Calculated properties

GFN1-xTB (tight binding) gives ordered Sn0.125Si0.375Ge0.5 (space group No. 156) a unit cell volume (8 atoms) of 193.7 Å³.
r2SCAN meta-GGA predicts that KAlICl3 (space group No. 62) has a unit cell volume of 800.2 Å³ and a number of formula units Z of 4.
GGA-PBEsol predicts that BaAg2Ge2 (space group I4/mmm) has a unit cell volume (Z = 2) of 221.2 Å³ and a volume per atom of 22.12 Å³.
r2SCAN+D3(BJ) gives SrAu2Zn2 (space group No. 139) a unit cell volume of 208.7 Å³, a number of atoms in the cell of 10 and a volume per atom of 20.87 Å³.
r2SCAN meta-GGA predicts that WRe (space group No. 11) has a unit cell volume of 306.8 Å³ and a number of formula units Z of 10.
GGA-PBEsol gives MnAu6Ag2 (space group C2/m) a unit cell volume of 298.9 Å³ and a number of atoms in the cell of 18.
GGA-PBE predicts that MgB4N4 (space group No. 164) has a unit cell volume (9 atoms) of 60.66 Å³.
PET-OMat-S (machine-learned potential) gives SrNaIn2 (space group No. 225) a unit cell volume (16 atoms) of 485.3 Å³.